First-principles data

Task: estimate the PET-OMat-S (machine-learned potential) result for HfV4Mo (space group Cmmm).
Answer: lowest optical phonon at the zone centre (negative if imaginary) 110.2 cm⁻¹

Q: What does r²SCAN with HSE06 band edges give for PtSi on Si(001), with segregated H (remark: this method failed its lab check)?
A: The electron barrier is 0.77 eV and the hole barrier is 0.35 eV.

Q: What does r²SCAN+rVV10 with HSE06 band edges give for Pna21 ZnGeN2(100) on Pmc21 ScAlN2(010) [wurtzite (10-10)]?
A: The valence offset (film less substrate) is 0.60 eV and the conduction offset (film less substrate) is -0.34 eV.

Task: estimate the r²SCAN+rVV10 result for the tetragonal Si₃Ge (112) [diamond structure (110)]/rhombohedral Sb₂Te₃ (0001) interface.
Answer: work of separation 0.61 J/m², shortest distance across 2.56 Å and interface dipole 0.33 eV

Task: estimate the r²SCAN+rVV10 shifted to the HSE06 gap result for TaI₂Cl₂ (space group Immm).
Answer: refractive index at 589 nm (along a) 2.83, refractive index at 589 nm (along b) 2.51 and refractive index at 589 nm (along c) 2.54

Task: estimate the r²SCAN result for SnRhBa (space group P4/nmm).
Answer: nearest neighbours (Rh–Sn) 2.67 Å and nearest neighbours (Ba–Rh) 3.46 Å

Q: What does r²SCAN with HSE06 band edges give for a Be-on-Ge antisite in BeAg₂GeS₄ (space group I4̄) (in the growth regime where the defect forms most readily) (remark: further charges may be stable)?
A: The formation energy with Fermi level in mid gap is 0.96 eV.

Task: estimate the r²SCAN result for ThRa₂O₄ (space group Pbam).
Answer: mean Bader charge (Ra) 1.56 e, mean Bader charge (Th) 2.66 e and mean Bader charge (O) -1.45 e